First-principles data

r2SCANh predicts that AlYO₃ (Pbcm, #57) (remark: without LO-TO splitting) has a highest-frequency Γ mode without LO–TO splitting of 775 cm⁻¹.
r2SCAN+rVV10 predicts that Ni(C₂H₈N₂)(C₂O₄) (C2/m, #12) (remark: without LO-TO splitting) has a highest-frequency Γ mode without LO–TO splitting of 3474 cm⁻¹.
r2SCAN meta-GGA predicts that LiB (P6₃/mmc, #194) (remark: has imaginary modes; without LO-TO splitting) has a highest-frequency Γ mode without LO–TO splitting of 1403 cm⁻¹.
r2SCAN+U gives AlGaNiO₄ (Imma, #74) (remark: without LO-TO splitting) a highest-frequency Γ mode without LO–TO splitting of 750 cm⁻¹.
r2SCAN meta-GGA gives AlB₅N₆ (P3m1, #156) (ε_biax = +1.5% in the (0001) plane) (remark: without LO-TO splitting) a highest-frequency Γ mode without LO–TO splitting of 1259 cm⁻¹.
DFT (PBEsol) predicts that BiLaPb₂O₆ (C2/m, #12) (remark: without LO-TO splitting) has a highest-frequency Γ mode without LO–TO splitting of 597 cm⁻¹.
r2SCAN+rVV10 predicts that Ag2OF3 (P-1) (remark: without LO-TO splitting) has a highest-frequency Γ mode without LO–TO splitting of 1398 cm⁻¹.
PET-OMat-S (machine-learned potential) predicts that YAgS₂ (Amm2, #38) (remark: without LO-TO splitting) has a highest-frequency Γ mode without LO–TO splitting of 331 cm⁻¹.
r2SCAN meta-GGA predicts that MgMo3S4 (P-1) (remark: without LO-TO splitting) has a highest-frequency Γ mode without LO–TO splitting of 431 cm⁻¹.